crystal, symmetry, functional, result
NiPtCrO6, P-31c, r2SCAN+U, number of 3d electrons per nickel atom in filled states 8.1; occupied Ni 3d band center relative to the Fermi level -3.10 eV; number of 5d electrons per platinum atom in filled states 7.3; occupied Pt 5d band center relative to the Fermi level -4.68 eV; number of 3d electrons per chromium atom in filled states 3.9; occupied Cr 3d band center relative to the Fermi level -3.32 eV
Ba7AgSb2O2, I4/mmm, r2SCAN+rVV10, number of 5p electrons per barium atom in filled states 5.9; occupied Ba 5p band center relative to the Fermi level -14.51 eV; number of 4d electrons per silver atom in filled states 9.9; occupied Ag 4d band center relative to the Fermi level -4.45 eV; number of 5s electrons per antimony atom in filled states 1.8; occupied Sb 5s band center relative to the Fermi level -9.01 eV
triclinic CoV3P6O24, P1, r2SCAN+U, number of 3d electrons per cobalt atom in filled states 6.7; Co 3d-band center vs. VBM (occupied states) -4.70 eV; number of 3d electrons per vanadium atom in filled states 2.8; V 3d-band center vs. VBM (occupied states) -4.41 eV; number of 3p electrons per phosphorus atom in filled states 1.0; P 3p-band center vs. VBM (occupied states) -5.24 eV
tetragonal SnZn2La2, P4/mbm, r²SCAN, number of 5s electrons per tin atom in filled states 1.5; occupied Sn 5s band center relative to the Fermi level -7.50 eV; number of 5p electrons per tin atom in filled states 3.3; occupied Sn 5p band center relative to the Fermi level -2.27 eV